DFT results

HSE06 + spin-orbit coupling predicts that p-type transport in lithium peroxide (Li2O2) (space group Pnma, #62) has a Seebeck coefficient α for a doping density of 1e+18/cm³ at 900 K of 810 uV/K, a Seebeck coefficient α for a doping density of 1e+19/cm³ at 900 K of 612 uV/K, a Seebeck coefficient α for a doping density of 1e+20/cm³ at 900 K of 414 uV/K and a Seebeck coefficient α for a doping density of 1e+21/cm³ at 900 K of 223 uV/K.
HSE06 + spin-orbit coupling gives electron transport in K2NaBP2 (space group C2/m, #12) a Seebeck coefficient α for a doping density of 1e+18/cm³ at 900 K of -746 uV/K, a Seebeck coefficient α for a doping density of 1e+19/cm³ at 900 K of -547 uV/K, a Seebeck coefficient α for a doping density of 1e+20/cm³ at 900 K of -349 uV/K and a Seebeck coefficient α for a doping density of 1e+21/cm³ at 900 K of -156 uV/K.
r2SCAN + spin-orbit coupling gives p-type transport in Ag2CdSnSe2S2 (space group Fmm2, #42) (remark: The undoped crystal's own electrons and holes change the coefficient by 10 μV/K or more up to 10¹⁹ per cm³ at 600 K and up to 10²⁰ at 900 K, and the second set's often at heavier doping and lower temperature too. Those values, of which some even have their sign reversed, hang on the gap, and on giving electrons and holes the same relaxation time. r2SCAN usually makes a gap too narrow. HSE06 gives these bands a gap of 0.91 eV) a Seebeck coefficient α for a doping density of 1e+18/cm³ at 900 K of -113 uV/K, a Seebeck coefficient α for a doping density of 1e+19/cm³ at 900 K of 126 uV/K, a Seebeck coefficient α for a doping density of 1e+20/cm³ at 900 K of 320 uV/K and a Seebeck coefficient α for a doping density of 1e+21/cm³ at 900 K of 160 uV/K.
HSE06 + spin-orbit coupling predicts that holes in Ag2As3 (space group C2/m) has a Seebeck coefficient α for a doping density of 1e+18/cm³ at 900 K of -54 uV/K, a Seebeck coefficient α for a doping density of 1e+19/cm³ at 900 K of 443 uV/K, a Seebeck coefficient α for a doping density of 1e+20/cm³ at 900 K of 311 uV/K and a Seebeck coefficient α for a doping density of 1e+21/cm³ at 900 K of 123 uV/K.
r2SCAN + spin-orbit coupling predicts that electrons in Mg3AsN (space group P4/mbm) has a Seebeck coefficient α for a doping density of 1e+18/cm³ at 900 K of -639 uV/K, a Seebeck coefficient α for a doping density of 1e+19/cm³ at 900 K of -442 uV/K, a Seebeck coefficient α for a doping density of 1e+20/cm³ at 900 K of -252 uV/K and a Seebeck coefficient α for a doping density of 1e+21/cm³ at 900 K of -99 uV/K.
r2SCAN + spin-orbit coupling predicts that electrons in beta-GeSe2 (space group P21/c) has a Seebeck coefficient α for a doping density of 1e+18/cm³ at 900 K of -656 uV/K, a Seebeck coefficient α for a doping density of 1e+19/cm³ at 900 K of -458 uV/K, a Seebeck coefficient α for a doping density of 1e+20/cm³ at 900 K of -261 uV/K and a Seebeck coefficient α for a doping density of 1e+21/cm³ at 900 K of -80 uV/K.
HSE06 + spin-orbit coupling predicts that p-type transport in Zr2Ni2AlSb (space group I-42d, #122) has a Seebeck coefficient α for a doping density of 1e+18/cm³ at 900 K of -265 uV/K, a Seebeck coefficient α for a doping density of 1e+19/cm³ at 900 K of 114 uV/K, a Seebeck coefficient α for a doping density of 1e+20/cm³ at 900 K of 405 uV/K and a Seebeck coefficient α for a doping density of 1e+21/cm³ at 900 K of 220 uV/K.
r2SCAN + spin-orbit coupling gives p-type transport in PbFCl-type NdSF a Seebeck coefficient α for a doping density of 1e+18/cm³ at 900 K of 728 uV/K, a Seebeck coefficient α for a doping density of 1e+19/cm³ at 900 K of 530 uV/K, a Seebeck coefficient α for a doping density of 1e+20/cm³ at 900 K of 337 uV/K and a Seebeck coefficient α for a doping density of 1e+21/cm³ at 900 K of 172 uV/K.
r2SCAN + spin-orbit coupling gives electron transport in hexagonal dysprosium oxide a Seebeck coefficient α for a doping density of 1e+18/cm³ at 900 K of -694 uV/K, a Seebeck coefficient α for a doping density of 1e+19/cm³ at 900 K of -496 uV/K, a Seebeck coefficient α for a doping density of 1e+20/cm³ at 900 K of -304 uV/K and a Seebeck coefficient α for a doping density of 1e+21/cm³ at 900 K of -153 uV/K.
r2SCAN + spin-orbit coupling predicts that electron transport in Sr2AlO3F (space group P4/nmm, #129) has a Seebeck coefficient α for a doping density of 1e+18/cm³ at 900 K of -588 uV/K, a Seebeck coefficient α for a doping density of 1e+19/cm³ at 900 K of -391 uV/K, a Seebeck coefficient α for a doping density of 1e+20/cm³ at 900 K of -208 uV/K and a Seebeck coefficient α for a doping density of 1e+21/cm³ at 900 K of -70 uV/K.
HSE06 + spin-orbit coupling gives p-type transport in Ba2Bi2O5 (space group P21/c, #14) a Seebeck coefficient α for a doping density of 1e+18/cm³ at 900 K of 748 uV/K, a Seebeck coefficient α for a doping density of 1e+19/cm³ at 900 K of 549 uV/K, a Seebeck coefficient α for a doping density of 1e+20/cm³ at 900 K of 352 uV/K and a Seebeck coefficient α for a doping density of 1e+21/cm³ at 900 K of 162 uV/K.
r2SCAN + spin-orbit coupling predicts that p-type transport in Zn5SeS4 (space group P3m1, #156) has a Seebeck coefficient α for a doping density of 1e+18/cm³ at 900 K of 576 uV/K, a Seebeck coefficient α for a doping density of 1e+19/cm³ at 900 K of 381 uV/K, a Seebeck coefficient α for a doping density of 1e+20/cm³ at 900 K of 206 uV/K and a Seebeck coefficient α for a doping density of 1e+21/cm³ at 900 K of 73 uV/K.